Simulation summary

Formula  Space group  Functional  Result
Ca₂Pd₅Au₅  Pmmm  r²SCAN  distance to the convex hull 0.0 meV atom⁻¹; cohesion energy 3.98 eV/atom; N(EF) 0.34 per eV per atom; γ_bare 9.6 mJ/(mol K²); mass per unit volume 11.49 g/cm³; formation energy with SOC -0.499 eV/atom
MnPd7As2Te2  I4/mmm  r²SCAN  distance to the convex hull 45 meV atom⁻¹; cohesion energy 3.89 eV/atom; N(EF) 0.38 per eV per atom; γ_bare 10.7 mJ/(mol K²); mass per unit volume 8.83 g/cm³; formation energy with SOC -0.371 eV/atom
RbNaTlSe2  C2/m  r²SCAN+rVV10  distance to the convex hull 70 meV atom⁻¹; cohesion energy 2.85 eV/atom; N(EF) 0.10 per eV per atom; γ_bare 1.15 mJ/(mol K²); mass per unit volume 4.61 g/cm³; formation energy with SOC -0.899 eV/atom
ScIr₃  I4/mmm  r²SCAN  distance to the convex hull 32 meV atom⁻¹; cohesion energy 6.98 eV/atom; N(EF) 0.63 per eV per atom; γ_bare 5.96 mJ/(mol K²); mass per unit volume 17.12 g/cm³; formation energy with SOC -0.626 eV/atom
CaRu₂GeAs  I4mm  r²SCAN  distance to the convex hull 0.0 meV atom⁻¹; cohesion energy 4.95 eV/atom; N(EF) 0.53 per eV per atom; γ_bare 6.30 mJ/(mol K²); mass per unit volume 7.20 g/cm³
Y3Au2Cd3  P-62m  r²SCAN  distance to the convex hull 14 meV atom⁻¹; cohesion energy 3.45 eV/atom; N(EF) 0.73 per eV per atom; γ_bare 13.76 mJ/(mol K²); mass per unit volume 8.63 g/cm³; formation energy with SOC -0.664 eV/atom
ordered PtIn₀.₅Ga₁.₅  Pmc2₁  r²SCAN  distance to the convex hull 103 meV atom⁻¹; cohesion energy 4.23 eV/atom; N(EF) 0.33 per eV per atom; γ_bare 2.34 mJ/(mol K²); mass per unit volume 11.63 g/cm³; formation energy with SOC -0.504 eV/atom
Ca2IrGa2  C2/c  r²SCAN  distance to the convex hull 53 meV atom⁻¹; cohesion energy 4.01 eV/atom; N(EF) 0.62 per eV per atom; γ_bare 7.25 mJ/(mol K²); mass per unit volume 6.32 g/cm³; formation energy with SOC -0.608 eV/atom
Pd₂HfSb  P6₃/mmc  r²SCAN  distance to the convex hull 131 meV atom⁻¹; cohesion energy 4.92 eV/atom; N(EF) 0.55 per eV per atom; γ_bare 5.16 mJ/(mol K²); mass per unit volume 11.53 g/cm³; formation energy with SOC -0.640 eV/atom
ScCu2Zn  P63/mmc  r²SCAN  distance to the convex hull 6 meV atom⁻¹; cohesion energy 3.60 eV/atom; N(EF) 0.61 per eV per atom; γ_bare 5.80 mJ/(mol K²); mass per unit volume 6.55 g/cm³
LaNiRhSn₂  P4/nmm  r²SCAN  distance to the convex hull 0.0 meV atom⁻¹; cohesion energy 4.82 eV/atom; N(EF) 0.47 per eV per atom; γ_bare 5.55 mJ/(mol K²); mass per unit volume 8.56 g/cm³; formation energy with SOC -0.713 eV/atom
CuMnTe3  P-1  r²SCAN+rVV10  distance to the convex hull 41 meV atom⁻¹; cohesion energy 3.26 eV/atom; N(EF) 0.26 per eV per atom; γ_bare 3.10 mJ/(mol K²); mass per unit volume 6.41 g/cm³; formation energy with SOC -0.232 eV/atom